Simulation summary

- Nb12IrSn3 (#47): r²SCAN Sn 5p electron count per atom (filled states) 2.8, EF-referenced center of mass of the occupied Sn 5p partial DOS -3.37 eV
- Ta4ZnB (P4/mcc): r²SCAN CIELAB lightness L* 79, a* (CIELAB colour) 1, colour coordinate b* 3, chroma C* 3
- CuIn2GeO6 (P1): r²SCAN net magnetization 0.00 μ_B/atom
- CaBi2GaO6 (#146): HSE largest absolute integrated magnetization in any O atomic sphere 0.19 Bohr magnetons, largest absolute integrated magnetization in any Bi atomic sphere 0.12 Bohr magnetons
- W2NiIr (#47): r²SCAN mean Bader atomic volume of tungsten 13.8 Å^3, mean Bader atomic volume of nickel 11.6 Å^3, mean Bader atomic volume of iridium 17.0 Å^3
- C14H18CuMo4N10O13 (#2): r2SCAN+rVV10 B/G 2.24, longitudinal elastic wave velocity (vl) 4.32 km s⁻¹, shear sound velocity 2.28 km s⁻¹, mean sound speed 2.55 km s⁻¹, Debye temperature TD 352 K, minimum lattice thermal conductivity κ_min 1.1 W/(m K)
- Ni6Ir2Si (#12): r²SCAN magnetisation μ0M 0.46 T, electron spin polarisation at εF -43 %
- Y2CuSiI2 (#156): r2SCAN+rVV10 E_f -1.19 eV atom⁻¹
- TcPO5 (#15): r²SCAN energy offset ΔE to the next same-spin valence band 0.00 eV
- Sr2Rh4GaSb3 (#115): r²SCAN rigidity modulus 28.7 GPa, Young's modulus of elasticity 78.8 GPa, transverse contraction ratio 0.37, D_calc 8.00 g cm⁻³, bulk modulus 103 GPa, universal elastic anisotropy index 1.1
- Hg3AsSe4I (#186): r2SCAN+rVV10 atomic volume 28.9 Å³/atom
- K2PtCl6-type thallium zirconium chloride: r2SCAN+rVV10 shifted to the HSE06 gap lowest photon energy with direct absorption coefficient α_dir ≥ 10 μm⁻¹ 5.06 eV, coefficient of direct absorption for 589 nm light 0.00 per μm, ideal solar cell efficiency η (thickness L = 0.5 μm, direct absorption) 0.0 %